Crystal, Symmetry, Theory, Remark, Result
triclinic KCr2F12, "P-1, no. 2", r²SCAN+U+rVV10, -, Cr quadrupolar coupling magnitude 21.9 MHz; frequency of the uppermost Cr NQR line 11.0 MHz
amorphous As30Te26S24Se20, -, r²SCAN+rVV10, a learned potential made the glass; this method failed its lab check; its conductivities tend to be low, κAF(300 K) 0.140 W m-1 K-1; thermal diffusivity α at 300 K 0.107 mm²/s